Calculations on CoRh9 in C2/m (transition: Néel) with PBE force theorem, Monte Carlo yield a Néel temperature by the force theorem of 93 K.

Calculations on Cr2CCl2 in P-3m1 (transition: Néel) with PBE force theorem, Monte Carlo yield a Néel temperature by the force theorem of 1090 K.

With PBE force theorem, Monte Carlo, we obtain for Mn2FePt4Ga in I4/mmm (transition: Néel) a Néel temperature by the force theorem of 833 K.

With PBE force theorem, Monte Carlo, we obtain for CoMnSi2N4 in P21 (transition: Néel) a Néel temperature by the force theorem of 401 K.

Calculations on Mn3CN in I4mm (transition: Néel) with PBE force theorem, Monte Carlo yield a Néel temperature by the force theorem of 880 K.

Calculations on La2Mn2Si2C in C2/m (transition: Néel) with PBE force theorem, Monte Carlo yield a Néel temperature by the force theorem of 413 K.